Simulation summary

- Al5N2PSbAs (space group Cm): SevenNet-l3i5 (machine-learned potential) cell volume V 344.8 Å³, number of formula units Z 2
- Hg3SbAs2P3 (space group P31m): r2SCAN+D3(BJ) unit-cell volume (Z = 1) 237.4 Å³, volume per atom 26.38 Å³
- Co2Mg4YSr (space group Amm2): DFT (PBEsol) conventional cell volume 338.5 Å³, number of atoms in the cell 16, volume per atom 21.16 Å³
- B2NAs (space group Cmm2): GFN1-xTB (tight binding) unit cell volume 106.6 Å³, number of formula units Z 2
- V2Mn3Ge (space group Cmmm): r2SCAN meta-GGA volume of the conventional unit cell 166.4 Å³, number of atoms in the cell 12
- Ni2Fe4Pd (space group P-1): MACE-MPA-0 (machine-learned potential) unit-cell volume (7 atoms) 85.99 Å³
- SrPbH6 (space group R-3): PET-MAD-S 1.6 (machine-learned potential) unit cell volume (hexagonal axes, 24 atoms) 290.1 Å³
- RhPt5 (space group P4/mmm): optB88-vdW unit-cell volume (Z = 1) 92.83 Å³, volume per atom 15.47 Å³
- GaAlSe3 (space group R32): MACE-MPA-0 (machine-learned potential) volume of the conventional unit cell (hexagonal axes) 646.6 Å³, number of formula units Z 6, volume per atom 21.55 Å³
- MgTaN2 (space group P63/mmc): r2SCAN meta-GGA unit cell volume (16 atoms) 165.9 Å³
- LiZnP (space group F-43m): PBEsol+D3 volume of the conventional unit cell (12 atoms) 179.5 Å³
- Sc4GeSe3 (space group R-3m): r2SCAN+rVV10 volume of the conventional unit cell (hexagonal axes) 490.8 Å³, number of atoms in the cell 24